First-principles data

La3InO6 (space group Cmc21, No. 36); an optimally tuned hybrid (PBE-based); tuned share of exact exchange at short range 23.5 %; spread of the Wannier function that it's tuned on 1.69 Å²
AgHgSF (space group Pmma, No. 51); an optimally tuned hybrid (PBE-based); tuned share of exact exchange at short range 26.4 %; spread of the Wannier function that it's tuned on 2.02 Å²
Ag2Al2Te3Se (space group C2); an optimally tuned hybrid (PBE-based); tuned share of exact exchange at short range 34.5 %; spread of the Wannier function that it's tuned on 3.09 Å²
Cu2BeGeTe4 (space group I-4, No. 82); an optimally tuned hybrid (PBE-based); tuned share of exact exchange at short range 29.7 %; spread of the Wannier function that it's tuned on 3.14 Å²